Computed values

MnOSe in Pnma, No. 62, for T = 600 K
functional: r2SCAN+rVV10
cubic anharmonic force as a percentage of the harmonic force at classical thermal displacements: 25
percentage contribution of four-phonon processes to the scattering of heat-carrying phonons: 8
off-diagonal contribution to lattice thermal conductivity in percent: 1